Calculated properties

rev-vdW-DF2 predicts that BiSb<sub>3</sub>O<sub>6</sub> (space group P1) has a cell volume of 178.6 Å³, a number of formula units Z of 1 and a volume per atom of 17.86 Å³. r²SCAN gives cadmoselite (CdSe) a unit cell volume of 115.6 Å³ and a number of formula units Z of 2. PBEsol gives Sc<sub>2</sub>InN<sub>3</sub> (space group P-3m1) a unit cell volume (6 atoms) of 69.72 Å³. PET-OMAD-S (machine-learned potential) predicts that Mg4LaY (space group F-43m) has a cell volume (24 atoms) of 631.9 Å³. r²SCAN predicts that CaY<sub>2</sub>O<sub>4</sub> (space group Fd-3m) has a unit cell volume of 887.7 Å³ and a number of formula units Z of 8. r2SCAN+rVV10 predicts that Sr<sub>2</sub>IrPtN<sub>2</sub> (space group Pmmm) has a unit cell volume (Z = 1) of 111.3 Å³. LDA predicts that A-type Y<sub>2</sub>O<sub>3</sub> (space group P-3m1) has a cell volume (Z = 1) of 63.86 Å³. PBEsol gives YNi<sub>2</sub>GeSb (space group I4mm) a cell volume V (10 atoms) of 172.6 Å³. PBEsol+D3(BJ) predicts that ordered Ga<sub>0.5</sub>Al<sub>0.5</sub>P (space group P3m1) has a unit cell volume of 80.36 Å³ and a number of atoms in the cell of 4. PET-OMat-S (machine-learned potential) predicts that Y<sub>2</sub>BiSe (space group Fd-3m) has a conventional cell volume of 1778 Å³ and a number of formula units Z of 16. AM05 gives MgSn<sub>4</sub>SeTe<sub>4</sub> (space group I4mm) a volume of the unit cell of 587.7 Å³ and a number of atoms in the cell of 20. HSEsol predicts that MgZr<sub>3</sub>Pt<sub>2</sub>CuAl<sub>2</sub> (space group Amm2) has a unit cell volume of 312.6 Å³, a number of formula units Z of 2 and a volume per atom of 17.37 Å³. r²SCAN predicts that BaLaFeH<sub>7</sub> (space group F-43m) has a cell volume (Z = 4) of 433.6 Å³. MACE-MPA-0 (machine-learned potential) gives Al4Pb (space group I4/m) a unit cell volume of 201.7 Å³, a number of atoms in the cell of 10 and a volume per atom of 20.17 Å³. r²SCAN gives InGaS<sub>2</sub> (space group Pmn2<sub>1</sub>) a cell volume of 183.2 Å³, a number of formula units Z of 2 and a volume per atom of 22.90 Å³. r²SCAN gives Hf<sub>3</sub>AsSe<sub>3</sub> (space group P6<sub>3</sub>/m) a unit-cell volume (Z = 2) of 347.3 Å³ and a volume per atom of 24.81 Å³. LDA gives Hg<sub>2</sub>ZnTe<sub>3</sub> (space group C2) a cell volume V of 329.9 Å³ and a number of atoms in the cell of 12. r²SCAN gives Au2GeSSe2 (space group Cmc21) a unit cell volume (Z = 4) of 657.7 Å³. PBE predicts that W<sub>10</sub>RuNi<sub>4</sub> (space group P4<sub>2</sub>/mnm) has a cell volume V of 435.9 Å³ and a number of atoms in the cell of 30. LDA predicts that NaHg<sub>2</sub> (space group P6/mmm) has a unit-cell volume (3 atoms) of 65.94 Å³. r²SCAN predicts that AuPO<sub>4</sub> (space group C2/c) has a unit cell volume of 340.3 Å³ and a number of formula units Z of 4. r2SCAN+rVV10 predicts that LuAuTe2 (space group C2/m) has a unit-cell volume (8 atoms) of 274.2 Å³ and a volume per atom of 34.28 Å³. HSE06 predicts that Mo<sub>5</sub>Si<sub>2</sub>N<sub>4</sub>Te<sub>6</sub>S<sub>2</sub> (space group P3) has a volume of the conventional unit cell (Z = 2) of 790.0 Å³ and a volume per atom of 20.79 Å³. EAM (force field) gives FePd2Ag (space group P4/mmm) a unit cell volume of 58.17 Å³ and a number of formula units Z of 1. r²SCAN predicts that HoTi<sub>2</sub>Al (space group Pbcm) has a conventional cell volume of 1293 Å³ and a number of atoms in the cell of 64. MACE-MPA-0 (machine-learned potential) gives ZnHgSTe (space group R3m) a volume of the conventional unit cell (hexagonal axes) of 339.1 Å³ and a number of formula units Z of 3. PET-OMAD-S (machine-learned potential) predicts that ZrTa7C8 (space group P2/m) has a unit cell volume of 177.9 Å³ and a number of atoms in the cell of 16. PBEsol gives Ca<sub>2</sub>PdRh<sub>3</sub>Ge<sub>2</sub>P<sub>2</sub> (space group C2) a unit cell volume of 332.5 Å³, a number of formula units Z of 2 and a volume per atom of 16.62 Å³. PBEsol predicts that A15 Nb<sub>3</sub>Sn has a unit cell volume of 145.4 Å³ and a number of atoms in the cell of 8. PBE predicts that EuAu2Si2 (space group I4/mmm) has a unit-cell volume of 195.2 Å³ and a number of formula units Z of 2. MACE-MPA-0 (machine-learned potential) predicts that Zr<sub>2</sub>TaWSi<sub>2</sub> (space group Pmn2<sub>1</sub>) has a unit cell volume (12 atoms) of 208.3 Å³ and a volume per atom of 17.36 Å³. PBE+U gives Na<sub>8</sub>Mn<sub>5</sub>O<sub>10</sub> (space group Cm) a unit cell volume of 659.2 Å³ and a number of formula units Z of 2.